tetragonal ErZr2TaRu4 (No. 123)
functional: r²SCAN
unit cell volume: 137.4 Å³
number of formula units Z: 1

orthorhombic Zr2AlP (No. 31)
functional: GGA-PBEsol
unit cell volume (8 atoms): 140.3 Å³
volume per atom: 17.54 Å³